Ba2ZrPbO6 (space group Fm-3m) was studied in PBEsol, where its unit-cell volume (40 atoms) equals 602.4 Å³.